Calculated properties

PBE+D3(BJ) run on 2H-VS2 in P63/mmc finished: unit cell volume (Z = 2) = 99.01 Å³, volume per atom = 16.50 Å³
DFT-r2SCAN run on HfSe in Fm-3m finished: volume of the unit cell (8 atoms) = 157.7 Å³, volume per atom = 19.71 Å³
MS-B86bl run on Zr2MoAu intermetallic in Fm-3m finished: volume of the unit cell (Z = 4) = 303.2 Å³, volume per atom = 18.95 Å³
DFT-PBE run on Bi1 Cl1 F2 in P4/mmm finished: unit-cell volume (Z = 1) = 115.3 Å³
DFT-PBEsol run on hafnium iridium antimonide HfIrSb in P-42m finished: unit cell volume (12 atoms) = 252.6 Å³, volume per atom = 21.05 Å³
PET-OMAD-S (machine-learned potential) run on tantalum arsenide TaAs in Fm-3m finished: cell volume = 141.8 Å³, number of formula units Z = 4
DFT-r2SCAN run on AuCu3-type ScGa3 finished: cell volume V (Z = 1) = 67.84 Å³, volume per atom = 16.96 Å³
DFT-r2SCAN run on ScMg8Pd6 intermetallic in R-3 finished: unit cell volume (hexagonal axes) = 850.5 Å³, number of formula units Z = 3
HSE06+D3 run on δ-ZnCl2 finished: unit cell volume (12 atoms) = 291.7 Å³
DFT-HSE06 run on barium tin sulfide Ba8Sn4S15 in Pca21 finished: cell volume V (Z = 8) = 6370 Å³
DFT-r2SCAN run on NaSc2Te4 in P2/m finished: unit cell volume (Z = 1) = 222.5 Å³
MACE-MPA-0 (machine-learned potential) run on TaIr intermetallic in Cmcm finished: cell volume (Z = 4) = 130.7 Å³, volume per atom = 16.34 Å³